Computed values

compound & space group & measured & theory & result \\
\hline
IrAlSi & Amm2, No. 38 & - & r2SCAN & mean interband ε2 from 800 to 2500 nm 16 \\
ThRuAsO & P4/nmm, No. 129 & - & r2SCAN & volume 16.9 Å³/atom \\
wurtzite gallium nitride & P63mc, No. 186 & band gap 3.4 eV (bulk) & HSE06 & calculated band gap 3.21 eV \\
C13H11Cl2NO2S & P-1, No. 2 & - & r²SCAN+rVV10 & elastic constant (C44) 4.0 GPa; elastic constant (C55) 4.8 GPa; elastic constant (C66) 6.1 GPa; elastic constant (C14) 0.9 GPa; elastic constant (C15) 0.3 GPa; elastic constant (C16) 3.2 GPa \\
MgVI3Br & C2/m, No. 12 & - & r²SCAN+D3(BJ) & hole mass (harmonic mean over directions) 2.435 m_e; highest zone-centre vibration of the computed cell 258.1 cm⁻¹; largest spin moment on one atom 2.778 μB; energy of mixing from MgVI4 and MgVBr4 in the P2/m structure 8.424 meV/atom \\
TlAg2UCl8 & P-1, No. 2 & - & r²SCAN+U & electron density of states mass 7.9 m_e; effective density of conduction states at 300 K 5.6e+20 per cm³; distance to the next conduction band of its spin 0.00 eV; distance to the conduction bottom of the other spin 0.49 eV; hole mass 3.5 m_e; hole density of states mass 4.5 m_e \\
Rb2NaVSe4 & Fddd & - & r²SCAN+rVV10 & energy above hull 31 meV/atom; cohesive energy 3.49 eV/atom; density 3.56 g/cm³ \\
ZrNiAs & P63/mmc, No. 194 & - & r2SCAN & electrons per atom (filled shells, As 4p) 3.9; band centre from the Fermi level (filled shells, As 4p) -4.61 eV \\